Calculations on Pb2Sn2Ge4SeS7 in Cm with PET-OMat-S (machine-learned potential) (remark: doubtful: it includes the strain energy of another functional's geometry) yield an energy of mixing from SnPbGe2Se4 and SnPbGe2S4 in the Pm structure of 6.954 meV/atom.